[r2SCAN meta-GGA] NaCaBiO₃ (C2/c, no. 15): formation energy = -2.02 eV per atom
[PET-OMat-S (machine-learned potential)] Sn₄Si₉C (Cm, no. 8): formation energy = 0.25 eV per atom
[r2SCAN+U] NiGe(BO₃)₂ (R3̄, no. 148): magnetic moment = 0.20 μB per atom
[r2SCAN+rVV10] C₁₃H₁₀F₃N₃O₂ (P1̄, no. 2): energy above hull = 330 meV/atom, cohesive energy = 5.04 eV/atom, density = 1.67 g/cm³
[r2SCAN+rVV10] Ba₂NiIrSi₂ (P4̄m2, no. 115): plasma frequency = 2.84 eV, rms Fermi velocity = 4.37 ×10⁵ m/s, resistivity times mean free path = 27.5 ×10⁻¹⁶ Ω m², lowest plasma frequency = 1.92 eV, highest plasma frequency = 3.20 eV, resistivity times mean free path along best axis = 21.7 ×10⁻¹⁶ Ω m²
[DFT (PBEsol)] PdCuTe₄ (P2/m, no. 10), point defect Se_Te (next to 1 Cu and 2 Pd), 1 in 32 (remark: doubtful: this method may have relaxed the cell to another structure than the given one): density of states within about 0.4 eV of the Fermi level = 0.558 states/eV per atom
[HSE06 hybrid DFT] WMo₂C₃ (Cm, no. 8): computed band gap = 0.00 eV
[r2SCAN+rVV10] Ag(NH₃)Br (P2₁/m, no. 11), (001)-oriented surface, terminated by H over 2 H: cleavage energy = 21.2 meV/Å², tensile surface stress averaged over directions = 0.1 N/m